Crystal  Symmetry  System  Functional  Remark  Result  experimental value
CaPuBr6  R-3, No. 148  -  r²SCAN+rVV10  -  magnetization M 0.50 μB/atom  -
Ti2Ni3CuAl2  P3m1, No. 156  -  r2SCAN  -  minimum nickel–aluminum bond distance d_min 2.37 Å; minimum copper–aluminum bond distance d_min 2.45 Å; minimum titanium–nickel bond distance d_min 2.49 Å  -
C5H6N4O  P2_1, No. 4  -  r²SCAN+rVV10  -  effective mass of electrons 6.70 m0  -
Ag4Cd2SiGeS8  Pm, No. 6  -  rSCAN  -  calculated electronic band gap 1.24 eV  -
cryolite-type K3DyF6  -  -  r2SCAN  -  formation energy -3.59 eV per atom  -
AcLaTl2TeSe3  Pm, No. 6  -  HSE06  -  density ρ 6.739 g/cm3; mean nearest-neighbour (NN) spacing 3.147 Å; cell length a 7.875 Å; lattice constant b 4.553 Å; length of lattice vector c 8.275 Å; conventional unit-cell parameter β 108.9 °  -
Cu10Hg3Zn2Sn5S20  C2, No. 5  -  r2SCAN  -  incompressibility 74 GPa  -
Y2Co2Ag  Cmmm, No. 65  -  r2SCAN  -  silver electric field gradient (Vzz) -5.80 ×10²¹ V/m²; asymmetry parameter of the electric field gradient at Ag 0.01  -
Ca7Al10  R-3m, No. 166  -  r2SCAN  -  resistivity × MFP, worst axis 39.5 ×10⁻¹⁶ Ω m²  -
Ga7AlAs8  F-43m, No. 216  -  r2SCAN  -  electronic part of the relative permittivity at the r²SCAN level 10.97  -
In0.5Al0.5As/In0.5Ga0.5As(001) heterojunction with an interfacial Cu interstitial  -  1.44×10¹⁴/cm²  HSE06  -  energy difference, bulk interstitial in In0.5Ga0.5As minus principal interface site -0.10 eV; energy of the interstitial configuration at the interface, measured from the primary interface site -0.04 eV; energy difference, bulk interstitial in In0.5Al0.5As minus principal interface site 0.01 eV  -
Rb2Tl3PuO6  C2/m, No. 12  -  r²SCAN shifted to the HSE06 gap  -  calculated E_onset − Eg 0.40 eV; optical absorption edge at 10 μm⁻¹ (direct transitions only) 3.23 eV; direct contribution to the absorption coefficient at 589 nm 0.014 per μm; ideal PCE at 0.5 μm absorber thickness (direct transitions only) 12.1 %  -
fluorite-type SiO2  Fm-3m, No. 225  -  HSE06  -  density ρ 4.355 g/cm3; mean nearest-neighbour (NN) spacing 1.952 Å; cell length a 4.508 Å; shortest interatomic distance involving Si 1.952 Å  SiO2 (hexagonal): density = 2650 kg/m³ (298 K)
Sc2Ni3Cu  P6_3/mmc, No. 194  -  r2SCAN  -  asymmetry parameter of the electric field gradient at Cu 0.00; modulus of the copper nuclear quadrupole coupling e²Qq/h 19.2 MHz; highest zero-field quadrupole resonance frequency of the Cu nuclei 9.62 MHz  -
Ca7VN6  Pbcn, No. 60  -  r2SCAN  -  calculated Eg (direct) 0.49 eV  -
interface between Rh(001) and Ti-terminated PbTiO3(100)  -  -  r²SCAN+rVV10  -  interface distance d_int 1.72 Å  -
TiZnCd2  P4/mmm, No. 123  -  TM  -  cell volume per atom 17.6 Å³/atom  -
CsCuS4  P2_12_12_1, No. 19  300 K  r²SCAN+rVV10  -  median velocity of phonons carrying heat along the best-conducting direction 1.3 km/s; median phonon lifetime (heat-carrying modes, κ_max direction) 5.0 ps  -
CdZn3Se4  P-43m, No. 215  Ag interstitial defect  r2SCAN  -  ΔV on adding one Ag atom 22.9 Å³; change in total magnetic moment of the cell on adding one Ag atom 0.00 Bohr magnetons  -
CuIrO2  P2/m  -  r2SCAN  the magnetic order is undecided  largest atomic magnetic moment 0.54 Bohr magnetons; net magnetization 0.10 T; magnitude of the spin polarisation P at the Fermi energy 16 %; energy change from FM to the most stable non-FM ordering -1 meV per magnetic atom  -
Sr2In2Sn  C2/m, No. 12  -  r2SCAN  -  450 nm reflectance 49 %; 550 nm reflectance 50 %; 633 nm reflectance 51 %; 650 nm reflectance 51 %  -
La5Al4  C2/m, No. 12  -  r2SCAN  -  incompressibility 43 GPa  -
monoclinic HfZrO4(001) [ferroelectric hafnia (100)]/AgTaF6(001) heterojunction  -  -  r²SCAN+rVV10 with HSE06 band edges  -  valence band lineup (HfZrO4 measured from AgTaF6) -0.09 eV; conduction band lineup (HfZrO4 measured from AgTaF6) 0.43 eV  -
DyOsB2  Pnma  -  r2SCAN  -  mean interband ε″ (800–2500 nm) 24  -